Computed values

MnNiSi4 (P4/mmm) by MACE-MPA-0 (machine-learned potential) → formation enthalpy -0.28 eV atom⁻¹
SiAsS3 (C2/m) by r2SCAN + spin-orbit coupling → spin splitting of the valence band 0.00 meV, valence-band spin-splitting strength α_v 0.00 eV Å, conduction band spin-splitting energy 0.00 meV, linear spin-splitting coefficient of the conduction band 0.00 eV Å
C22H27Cl2NPb (C2) by r2SCAN+rVV10 → stiffness matrix element C44 4.9 GPa, stiffness matrix element C55 4.2 GPa, stiffness matrix element C66 5.5 GPa, stiffness matrix element C15 2.3 GPa, stiffness matrix element C25 -0.9 GPa, stiffness matrix element C35 -0.5 GPa
Hf6PtAl2 (P-62m) by DFT (r2SCAN) (remark: has imaginary modes; without LO-TO splitting) → highest-frequency Γ mode without LO–TO splitting 318 1/cm
RbK2CrCl6 (P21/c) by r2SCAN+U+rVV10 → average QTAIM atomic volume of Rb 27.4 Å3, average QTAIM atomic volume of K 21.7 Å3, average QTAIM atomic volume of Cr 9.2 Å3, average QTAIM atomic volume of Cl 33.3 Å3
Cu2MgSnSe4 (I-42m), electron carriers by HSE06 + spin-orbit coupling → peak τ-scaled power factor σS²/τ at 300 K under the constraint abs(S) ≥ 100 μV K⁻¹ 1.4 ×10¹⁰ W/(m K² s), peak τ-scaled power factor σS²/τ at 600 K under the constraint abs(S) ≥ 100 μV K⁻¹ 3.7 ×10¹⁰ W/(m K² s), peak τ-scaled power factor σS²/τ at 900 K under the constraint abs(S) ≥ 100 μV K⁻¹ 13 ×10¹⁰ W/(m K² s)
ZrSnTe (P4/nmm) by r2SCAN + spin-orbit coupling (remark: The undoped crystal's own electrons and holes change the coefficient by 10 μV/K or more up to 10²⁰ per cm³ at 300 K, up to 10²¹ at 600 K and up to 10²¹ at 900 K, and the second set's often at heavier doping and lower temperature too. Those values hang on the overlap, and on giving electrons and holes the same relaxation time. r2SCAN can close a real gap. HSE06 gives these bands no gap) → relaxation-time-normalized electrical conductivity of the undoped crystal at 300 K 82 ×10¹⁸ per Ω m s, relaxation-time-normalized electrical conductivity of the undoped crystal at 600 K 120 ×10¹⁸ per Ω m s, relaxation-time-normalized electrical conductivity of the undoped crystal at 900 K 140 ×10¹⁸ per Ω m s
Nb2Mo2CN3 (P3m1) by BLYP → average DOS within approximately ±0.2 eV of the Fermi level 0.424 states/eV per atom